formula & symmetry & system & theory & remark & theoretical VBM–CBM gap [eV] \\
\hline
BaAg2SnS3Se & P1 & - & HSE06 & - & 1.18 \\
monoclinic W$_2$S$_3$Te & Cm & 2D form, 1L nanosheet & HSE06+D3(BJ) & - & 2.08 \\
tetragonal InScN$_2$ & I4$_1$/amd & - & PBEsol & - & 1.52 \\
trigonal CdHoNaCl$_6$ & P$\bar{3}$1c & - & HSE06 & 4f levels left out & 5.76 \\